Simulation summary

compound	symmetry	system	functional	remark	result
marcasite-type NiSb2(010) grown on trigonal Ta2C(0001)	-	-	r²SCAN+rVV10	-	work of separation 2.85 J/m2; shortest film–substrate distance 2.61 Å; V_CPD -0.37 eV
PtCa2O4	No. 55	free carriers (electrons)	r²SCAN + spin-orbit coupling	-	peak thermoelectric power factor per relaxation time at 300 K 20 ×10¹⁰ W/(m K² s); peak thermoelectric power factor per relaxation time at 600 K 38 ×10¹⁰ W/(m K² s); peak thermoelectric power factor per relaxation time at 900 K 48 ×10¹⁰ W/(m K² s)
Ta7Nb5	Cmmm	-	r²SCAN	-	Drude plasma frequency 7.31 eV; rms electron group velocity at EF 5.33 ×10⁵ m/s; ρ·λ 5.19 ×10⁻¹⁶ Ω m²; lowest plasma frequency ωp 6.37 eV; highest plasma frequency ωp in any direction 7.87 eV; best-axis ρλ 4.34 ×10⁻¹⁶ Ω m²
PtPd4Zr2	No. 12	-	r²SCAN	-	density of states at the Fermi level with spin-orbit coupling 0.35 per eV per atom
InKSb3P	No. 62	temperature: 300, bands: hse06, carriers: electrons, doping: 19	r²SCAN's bands fitted to HSE06's (with spin-orbit coupling)	-	HSE06 band gap of the underlying bands, including spin–orbit coupling 0.90 eV
NbLaNaKO5	No. 129	Zr incorporated on the La sublattice	r²SCAN with HSE06 band edges	further charges may be stable	number of unpaired electrons in the +1 charge state 0.00; number of unpaired electrons in the 0 charge state 1; number of unpaired electrons in the -1 charge state 0.00
TaAlO4	No. 12	-	r²SCAN	-	vibrational free energy F_vib at T = 50 K 80 meV atom⁻¹; vibrational free energy F_vib at T = 100 K 79 meV atom⁻¹; vibrational free energy F_vib at T = 200 K 73 meV atom⁻¹; vibrational free energy F_vib at T = 298 K 60 meV atom⁻¹; vibrational free energy F_vib at T = 600 K -12 meV atom⁻¹; vibrational free energy F_vib at T = 1000 K -162 meV atom⁻¹
RbKS	Pnma	Ba on K's site	DD-RSH-CAM	-	donor level (0/+1) above Ev 4.65 eV; donor level (0/+1) below Ec 0.07 eV
Mg4Ca3	No. 176	-	GGA-PBEsol	without LO-TO splitting	highest Γ-point phonon frequency 205 cm^-1
La2CCl	No. 166	-	the RPA on the bulk modulus (on r²SCAN's orbitals)	-	bulk modulus K calculated within the RPA 71.1 GPa
LiNaPo	No. 129	-	r²SCAN+rVV10	-	elastic constant C11 49.0 GPa; elastic constant C12 5.9 GPa; elastic constant C13 14.3 GPa; elastic constant C33 38.0 GPa; elastic constant C44 13.2 GPa; elastic constant C66 11.5 GPa
AgRh2Mg8	No. 12	-	r²SCAN	-	ρ × λ (worst axis) 17.9 ×10⁻¹⁶ Ω m²